Task: estimate the DFT-r2SCAN result for tetragonal PtNiMn$_6$ (P4/mmm).
Answer: imaginary part of the interband dielectric function at 3 eV 20 and imaginary part of the interband dielectric function at 5 eV 7.9

Task: estimate the DFT-r2SCAN result for tetragonal Al$_4$Zn$_3$PdCa$_2$ (P$\bar{4}$m2).
Answer: imaginary part of the interband dielectric function at 0.5 eV 74, imaginary part of the interband dielectric function at 0.75 eV 37, imaginary part of the interband dielectric function at 1 eV 18, imaginary part of the interband dielectric function at 1.25 eV 15, imaginary part of the interband dielectric function at 1.5 eV 15 and imaginary part of the interband dielectric function at 2 eV 17